{"formula": "Ba2 Np1 O6 Zn1", "sg": "#225", "xc": "r2SCAN+U", "magnetic moment [μB per formula unit]": 0.00}
{"formula": "LaHI2", "sg": "R3m", "xc": "r2SCAN+rVV10", "magnetic moment [μB/formula unit]": 0.00}
{"formula": "Mg1 N2 Zn2", "sg": "#164", "xc": "r2SCANh", "net moment [μB/formula unit]": 0.00}
{"formula": "FeNbS4", "sg": "P2/m", "xc": "r2SCAN meta-GGA", "remark": "another spin order may be lower", "magnetic moment [μB/formula unit]": 1.07}
{"formula": "Be1 Ni4 Zr1", "sg": "#191", "xc": "r2SCAN meta-GGA", "magnetic moment [μB/formula unit]": 0.00}
{"formula": "TiFeO3", "sg": "R3c", "xc": "r2SCAN+rVV10", "remark": "other calculations of this phase find no net moment", "total magnetic moment [μB per formula unit]": 4.0}
{"formula": "La3Tl2", "sg": "P4/mbm", "xc": "r2SCAN meta-GGA", "remark": "the magnetic order is undecided", "magnetic moment per formula unit [μB]": 0.53}
{"formula": "Br1 H4 N1", "sg": "#129", "xc": "DFT (PBE)", "net moment per formula unit [μB]": 0.00}
{"formula": "Ge3 Mn1 Na1 O8", "sg": "#2", "xc": "r2SCAN meta-GGA", "remark": "another spin order may be lower", "net moment [μB/formula unit]": 4.00}
{"formula": "1T-VSe₂", "sg": "#164", "xc": "DFT-LDA", "magnetic moment [μB per formula unit]": 0.57}
{"formula": "γ′-Ni₃Al", "sg": "#221", "xc": "r2SCAN meta-GGA", "magnetic moment [μB per formula unit]": 0.90}
{"formula": "Cu2 H3 K1 O10 Se2", "sg": "#12", "xc": "r2SCAN meta-GGA", "remark": "the magnetic order is undecided", "total magnetic moment [μB/formula unit]": 2.00}
{"formula": "Fe1 Pb2", "sg": "#69", "xc": "vdW-DF-cx", "total magnetic moment per formula unit [μB]": 0.00}
{"formula": "F3 W1", "sg": "#221", "xc": "HSE06+D3", "total magnetic moment [μB per formula unit]": 0.00}
{"formula": "La1 Mg3", "sg": "#221", "xc": "r2SCAN meta-GGA", "net moment [μB per formula unit]": 0.00}
{"formula": "MnIr2", "sg": "Immm", "xc": "r2SCAN meta-GGA", "net moment [μB per formula unit]": 0.00}